Computed values

HSE06 predicts that a substitutional F impurity at the O site paired with a substitutional In impurity at the Sn site (FO–InSn) in rutile O2Sn (P42/mnm, No. 136) (remark: shallow levels aren't counted) has a q_max (most positive stable charge) of 1 e and a lowest stable charge state of 0 e.

HSE06 gives Be vacancy in wurtzite BeO (P63mc) (remark: shallow levels aren't counted) a q_max (most positive stable charge) of 1 e and a lowest stable charge state of -2 e.

HSE06 predicts that C on B's site next to interstitial H in h-BN (P63/mmc) (remark: shallow levels aren't counted) has a q_max (most positive stable charge) of 2 e and a lowest stable charge state of 0 e.

HSE06 gives Ba on Hf's site next to Nb on Hf's site in monoclinic HfO2 (P21/c) (remark: the host may rearrange around Ba_Hf–Nb_Hf(+2); a lower state of Ba_Hf–Nb_Hf(+2) may be missing; shallow levels aren't counted) a q_max (most positive stable charge) of 2 e.

HSE06 predicts that a substitutional C impurity at the N site paired with a substitutional Mg impurity at the Si site (CN–MgSi) in beta-N4Si3 (remark: C_N–Mg_Si(+3) can rearrange into a lower defect; C_N–Mg_Si can rearrange into a lower defect; shallow levels aren't counted) has a q_max (most positive stable charge) of 3 e.

HSE06 gives N on O's site next to interstitial F in α-quartz SiO2 (P3221) (remark: N_O–F_i can rearrange into a lower defect; shallow levels aren't counted) a q_max (most positive stable charge) of 1 e and a lowest stable charge state of -2 e.

HSE06 gives a Bi substitutional paired with a Pt substitutional (BiSi–PtSi) in diamond cubic Si (remark: shallow levels aren't counted) a q_max (most positive stable charge) of 1 e.

HSE06 gives a substitutional Hf impurity at the In site paired with a substitutional Mg impurity at the In site (HfIn–MgIn) in c-In2O3 (remark: shallow levels aren't counted) a q_max (most positive stable charge) of 1 e and a lowest stable charge state of 0 e.